Calculated properties

formula	space group	system	functional	remark	result
high-temperature germanium diselenide	-	hole transport	HSE06	-	Seebeck coefficient at 900 K (doping 1e+18 per cm³) 702 μV/K; Seebeck coefficient at 900 K (doping 1e+19 per cm³) 504 μV/K; Seebeck coefficient at 900 K (doping 1e+20 per cm³) 306 μV/K; Seebeck coefficient at 900 K (doping 1e+21 per cm³) 114 μV/K
tetragonal cesium lead tribromide	-	CB electrons	r2SCAN with spin–orbit coupling	-	Seebeck coefficient at 900 K (doping 1e+18 per cm³) -455 μV/K; Seebeck coefficient at 900 K (doping 1e+19 per cm³) -264 μV/K; Seebeck coefficient at 900 K (doping 1e+20 per cm³) -115 μV/K
spinel zinc indate	Fd-3m	CB electrons	HSE06 with spin–orbit coupling	-	Seebeck coefficient at 900 K (doping 1e+18 per cm³) -453 μV/K; Seebeck coefficient at 900 K (doping 1e+19 per cm³) -259 μV/K; Seebeck coefficient at 900 K (doping 1e+20 per cm³) -98 μV/K
LuBiO3	C2/c	hole transport	r2SCAN with spin–orbit coupling	The holes are so heavy that they may hop rather than move in bands, which the calculation assumes	Seebeck coefficient at 900 K (doping 1e+18 per cm³) 858 μV/K; Seebeck coefficient at 900 K (doping 1e+19 per cm³) 660 μV/K; Seebeck coefficient at 900 K (doping 1e+20 per cm³) 461 μV/K; Seebeck coefficient at 900 K (doping 1e+21 per cm³) 262 μV/K
HgGeSe	P3m1	holes	r2SCAN with spin–orbit coupling	The undoped crystal's own electrons and holes change the coefficient by 10 μV/K or more up to 10¹⁹ per cm³ at 300 K, up to 10²⁰ at 600 K and up to 10²⁰ at 900 K, and the second set's often at heavier doping and lower temperature too. Those values, of which some even have their sign reversed, hang on the gap, and on giving electrons and holes the same relaxation time. r2SCAN usually makes a gap too narrow. HSE06 gives these bands a gap of 0.20 eV	Seebeck coefficient at 900 K (doping 1e+18 per cm³) -46 μV/K; Seebeck coefficient at 900 K (doping 1e+19 per cm³) -24 μV/K; Seebeck coefficient at 900 K (doping 1e+20 per cm³) 118 μV/K; Seebeck coefficient at 900 K (doping 1e+21 per cm³) 61 μV/K
Ba3TiO5	I4/mcm	hole transport	r2SCAN with spin–orbit coupling	-	Seebeck coefficient at 900 K (doping 1e+18 per cm³) 823 μV/K; Seebeck coefficient at 900 K (doping 1e+19 per cm³) 624 μV/K; Seebeck coefficient at 900 K (doping 1e+20 per cm³) 426 μV/K; Seebeck coefficient at 900 K (doping 1e+21 per cm³) 225 μV/K
CdAlBiTe	R3m	CB electrons	HSE06 with spin–orbit coupling	-	Seebeck coefficient at 900 K (doping 1e+18 per cm³) -95 μV/K; Seebeck coefficient at 900 K (doping 1e+19 per cm³) -103 μV/K
CaMg2Sb2	P-3m1	hole transport	r2SCAN with spin–orbit coupling	The undoped crystal's own electrons and holes change the coefficient by 10 μV/K or more up to 10¹⁸ per cm³ at 900 K, and the second set's often at heavier doping and lower temperature too. Those values hang on the gap, and on giving electrons and holes the same relaxation time. r2SCAN usually makes a gap too narrow. HSE06 gives these bands a gap of 1.14 eV	Seebeck coefficient at 900 K (doping 1e+18 per cm³) 523 μV/K; Seebeck coefficient at 900 K (doping 1e+19 per cm³) 364 μV/K; Seebeck coefficient at 900 K (doping 1e+20 per cm³) 190 μV/K; Seebeck coefficient at 900 K (doping 1e+21 per cm³) 73 μV/K
cuprous sulfide	P4_32_12	CB electrons	HSE06 with spin–orbit coupling	-	Seebeck coefficient at 900 K (doping 1e+18 per cm³) -533 μV/K; Seebeck coefficient at 900 K (doping 1e+19 per cm³) -340 μV/K; Seebeck coefficient at 900 K (doping 1e+20 per cm³) -184 μV/K; Seebeck coefficient at 900 K (doping 1e+21 per cm³) -104 μV/K
Cu2SiTe2Se	Cmc21	electrons	r2SCAN with spin–orbit coupling	The undoped crystal's own electrons and holes change the coefficient by 10 μV/K or more up to 10¹⁹ per cm³ at 600 K and up to 10²⁰ at 900 K, and the second set's often at heavier doping and lower temperature too. Those values hang on the gap, and on giving electrons and holes the same relaxation time. r2SCAN usually makes a gap too narrow. HSE06 gives these bands a gap of 0.94 eV	Seebeck coefficient at 900 K (doping 1e+18 per cm³) -84 μV/K; Seebeck coefficient at 900 K (doping 1e+19 per cm³) -194 μV/K; Seebeck coefficient at 900 K (doping 1e+20 per cm³) -270 μV/K; Seebeck coefficient at 900 K (doping 1e+21 per cm³) -109 μV/K
K2PdBr4	P4/mmm	holes	r2SCAN with spin–orbit coupling	The undoped crystal's own electrons and holes change the coefficient by 10 μV/K or more up to 10¹⁸ per cm³ at 900 K, and the second set's often at heavier doping and lower temperature too. Those values hang on the gap, and on giving electrons and holes the same relaxation time. r2SCAN usually makes a gap too narrow. HSE06 gives these bands a gap of 2.42 eV	Seebeck coefficient at 900 K (doping 1e+18 per cm³) 513 μV/K; Seebeck coefficient at 900 K (doping 1e+19 per cm³) 608 μV/K; Seebeck coefficient at 900 K (doping 1e+20 per cm³) 414 μV/K; Seebeck coefficient at 900 K (doping 1e+21 per cm³) 215 μV/K
CaYAgSe3	P2_1/m	CB electrons	HSE06 with spin–orbit coupling	-	Seebeck coefficient at 900 K (doping 1e+18 per cm³) -556 μV/K; Seebeck coefficient at 900 K (doping 1e+19 per cm³) -359 μV/K; Seebeck coefficient at 900 K (doping 1e+20 per cm³) -172 μV/K
Ba2TiSnO6	Fm-3m	CB electrons	r2SCAN with spin–orbit coupling	-	Seebeck coefficient at 900 K (doping 1e+18 per cm³) -899 μV/K; Seebeck coefficient at 900 K (doping 1e+19 per cm³) -701 μV/K; Seebeck coefficient at 900 K (doping 1e+20 per cm³) -503 μV/K; Seebeck coefficient at 900 K (doping 1e+21 per cm³) -305 μV/K
Li2Si	R-3m	CB electrons	HSE06 with spin–orbit coupling	-	Seebeck coefficient at 900 K (doping 1e+18 per cm³) -7 μV/K; Seebeck coefficient at 900 K (doping 1e+19 per cm³) -7 μV/K; Seebeck coefficient at 900 K (doping 1e+20 per cm³) -7 μV/K; Seebeck coefficient at 900 K (doping 1e+21 per cm³) -6 μV/K
β-SrGe(PO4)2	-	CB electrons	r2SCAN with spin–orbit coupling	-	Seebeck coefficient at 900 K (doping 1e+18 per cm³) -646 μV/K; Seebeck coefficient at 900 K (doping 1e+19 per cm³) -449 μV/K; Seebeck coefficient at 900 K (doping 1e+20 per cm³) -264 μV/K; Seebeck coefficient at 900 K (doping 1e+21 per cm³) -126 μV/K
Cu3NbO4	I-42m	hole transport	r2SCAN with spin–orbit coupling	The undoped crystal's own electrons and holes change the coefficient by 10 μV/K or more up to 10²¹ per cm³ at 300 K, up to 10²¹ at 600 K and up to 10²¹ at 900 K, and the second set's often at heavier doping and lower temperature too. Those values, of which some even have their sign reversed, hang on the overlap, and on giving electrons and holes the same relaxation time. r2SCAN can close a real gap. HSE06 gives these bands a gap of 1.35 eV	Seebeck coefficient at 900 K (doping 1e+18 per cm³) -85 μV/K; Seebeck coefficient at 900 K (doping 1e+19 per cm³) -85 μV/K; Seebeck coefficient at 900 K (doping 1e+20 per cm³) -83 μV/K; Seebeck coefficient at 900 K (doping 1e+21 per cm³) -29 μV/K
Ga2AlAsTe3	Cm	CB electrons	r2SCAN with spin–orbit coupling	The undoped crystal's own electrons and holes change the coefficient by 10 μV/K or more up to 10¹⁸ per cm³ at 600 K and up to 10¹⁹ at 900 K, and the second set's often at heavier doping and lower temperature too. Those values hang on the gap, and on giving electrons and holes the same relaxation time. r2SCAN usually makes a gap too narrow. HSE06 gives these bands a gap of 0.75 eV	Seebeck coefficient at 900 K (doping 1e+18 per cm³) -153 μV/K; Seebeck coefficient at 900 K (doping 1e+19 per cm³) -277 μV/K; Seebeck coefficient at 900 K (doping 1e+20 per cm³) -234 μV/K; Seebeck coefficient at 900 K (doping 1e+21 per cm³) -95 μV/K
CH4LiO3P	P21/c	electrons	HSE06 with spin–orbit coupling	-	Seebeck coefficient at 900 K (doping 1e+18 per cm³) -576 μV/K; Seebeck coefficient at 900 K (doping 1e+19 per cm³) -378 μV/K; Seebeck coefficient at 900 K (doping 1e+20 per cm³) -190 μV/K; Seebeck coefficient at 900 K (doping 1e+21 per cm³) -42 μV/K
ReTeS	F-43m	hole transport	HSE06 with spin–orbit coupling	-	Seebeck coefficient at 900 K (doping 1e+18 per cm³) 229 μV/K; Seebeck coefficient at 900 K (doping 1e+19 per cm³) 268 μV/K; Seebeck coefficient at 900 K (doping 1e+20 per cm³) 179 μV/K
GeSb2Se4	R3m	CB electrons	HSE06 with spin–orbit coupling	-	Seebeck coefficient at 900 K (doping 1e+18 per cm³) -3 μV/K; Seebeck coefficient at 900 K (doping 1e+19 per cm³) -48 μV/K; Seebeck coefficient at 900 K (doping 1e+20 per cm³) -178 μV/K; Seebeck coefficient at 900 K (doping 1e+21 per cm³) -91 μV/K
monosodium phosphoramidate	P6_3	CB electrons	r2SCAN with spin–orbit coupling	-	Seebeck coefficient at 900 K (doping 1e+18 per cm³) -549 μV/K; Seebeck coefficient at 900 K (doping 1e+19 per cm³) -352 μV/K; Seebeck coefficient at 900 K (doping 1e+20 per cm³) -168 μV/K
baddeleyite-type titania	P2_1/c	CB electrons	HSE06 with spin–orbit coupling	-	Seebeck coefficient at 900 K (doping 1e+18 per cm³) -853 μV/K; Seebeck coefficient at 900 K (doping 1e+19 per cm³) -654 μV/K; Seebeck coefficient at 900 K (doping 1e+20 per cm³) -456 μV/K; Seebeck coefficient at 900 K (doping 1e+21 per cm³) -259 μV/K
Sn2SeS3	Cm	hole transport	r2SCAN with spin–orbit coupling	The undoped crystal's own electrons and holes change the coefficient by 10 μV/K or more up to 10¹⁸ per cm³ at 900 K, and the second set's often at heavier doping and lower temperature too. Those values hang on the gap, and on giving electrons and holes the same relaxation time. r2SCAN usually makes a gap too narrow. HSE06 gives these bands a gap of 1.79 eV	Seebeck coefficient at 900 K (doping 1e+18 per cm³) 751 μV/K; Seebeck coefficient at 900 K (doping 1e+19 per cm³) 584 μV/K; Seebeck coefficient at 900 K (doping 1e+20 per cm³) 387 μV/K; Seebeck coefficient at 900 K (doping 1e+21 per cm³) 200 μV/K
Ba2Ca2P2Se	I4/mmm	CB electrons	HSE06 with spin–orbit coupling	-	Seebeck coefficient at 900 K (doping 1e+18 per cm³) -517 μV/K; Seebeck coefficient at 900 K (doping 1e+19 per cm³) -350 μV/K; Seebeck coefficient at 900 K (doping 1e+20 per cm³) -169 μV/K
strontium metaborate	P2_1/c	CB electrons	r2SCAN with spin–orbit coupling	-	Seebeck coefficient at 900 K (doping 1e+18 per cm³) -732 μV/K; Seebeck coefficient at 900 K (doping 1e+19 per cm³) -534 μV/K; Seebeck coefficient at 900 K (doping 1e+20 per cm³) -339 μV/K; Seebeck coefficient at 900 K (doping 1e+21 per cm³) -161 μV/K
BaBi2O6	P-31m	holes	HSE06 with spin–orbit coupling	-	Seebeck coefficient at 900 K (doping 1e+18 per cm³) 906 μV/K; Seebeck coefficient at 900 K (doping 1e+19 per cm³) 707 μV/K; Seebeck coefficient at 900 K (doping 1e+20 per cm³) 509 μV/K; Seebeck coefficient at 900 K (doping 1e+21 per cm³) 311 μV/K
Se2S	P2_1	CB electrons	r2SCAN with spin–orbit coupling	-	Seebeck coefficient at 900 K (doping 1e+18 per cm³) -764 μV/K; Seebeck coefficient at 900 K (doping 1e+19 per cm³) -566 μV/K; Seebeck coefficient at 900 K (doping 1e+20 per cm³) -369 μV/K; Seebeck coefficient at 900 K (doping 1e+21 per cm³) -182 μV/K
MgZnO2	I-42d	holes	HSE06 with spin–orbit coupling	-	Seebeck coefficient at 900 K (doping 1e+18 per cm³) 873 μV/K; Seebeck coefficient at 900 K (doping 1e+19 per cm³) 674 μV/K; Seebeck coefficient at 900 K (doping 1e+20 per cm³) 476 μV/K; Seebeck coefficient at 900 K (doping 1e+21 per cm³) 281 μV/K
Cd4TeSe2S	I-42m	hole transport	HSE06 with spin–orbit coupling	-	Seebeck coefficient at 900 K (doping 1e+18 per cm³) 669 μV/K; Seebeck coefficient at 900 K (doping 1e+19 per cm³) 472 μV/K; Seebeck coefficient at 900 K (doping 1e+20 per cm³) 280 μV/K; Seebeck coefficient at 900 K (doping 1e+21 per cm³) 121 μV/K
Sr4GaTaO8	Cmmm	hole transport	HSE06 with spin–orbit coupling	-	Seebeck coefficient at 900 K (doping 1e+18 per cm³) 782 μV/K; Seebeck coefficient at 900 K (doping 1e+19 per cm³) 584 μV/K; Seebeck coefficient at 900 K (doping 1e+20 per cm³) 386 μV/K; Seebeck coefficient at 900 K (doping 1e+21 per cm³) 194 μV/K
AlPO4	P21	electrons	HSE06 with spin–orbit coupling	-	Seebeck coefficient at 900 K (doping 1e+18 per cm³) -562 μV/K; Seebeck coefficient at 900 K (doping 1e+19 per cm³) -365 μV/K; Seebeck coefficient at 900 K (doping 1e+20 per cm³) -179 μV/K
CuAlCOCl4	P-1	hole transport	HSE06 with spin–orbit coupling	The holes are so heavy that they may hop rather than move in bands, which the calculation assumes	Seebeck coefficient at 900 K (doping 1e+18 per cm³) 828 μV/K; Seebeck coefficient at 900 K (doping 1e+19 per cm³) 630 μV/K; Seebeck coefficient at 900 K (doping 1e+20 per cm³) 431 μV/K; Seebeck coefficient at 900 K (doping 1e+21 per cm³) 232 μV/K